DFT results

Hg2SeTe5Zn4 in No. 156
functional: PET-OMat-S (machine-learned potential)
unit cell volume (Z = 1): 371.0 Å³

intermetallic Ta5Mo2Re in No. 123
functional: DFT-PBE
unit cell volume: 136.5 Å³
number of formula units Z: 1
volume per atom: 17.06 Å³

NbS4Te4W3 in No. 6
functional: r2SCAN+D3(BJ)
unit cell volume (12 atoms): 266.5 Å³

antifluorite Li2Se
functional: PET-MAD-S 1.6 (machine-learned potential)
unit cell volume: 214.4 Å³
number of formula units Z: 4

intermetallic Co4Pt3 in No. 44
functional: PET-OMat-S (machine-learned potential)
unit-cell volume: 183.8 Å³
number of formula units Z: 2
volume per atom: 13.13 Å³

nickel oxide (NiO) in No. 225
functional: rVV10
remark: not the ground state
cell volume V: 76.50 Å³
number of formula units Z: 4
volume per atom: 9.562 Å³

intermetallic PtCuZnGa in No. 216
functional: DFT (r2SCAN)
conventional cell volume: 219.7 Å³
number of formula units Z: 4

AuS3Sb in No. 36
functional: rVV10
volume of the unit cell (Z = 4): 501.0 Å³
volume per atom: 25.05 Å³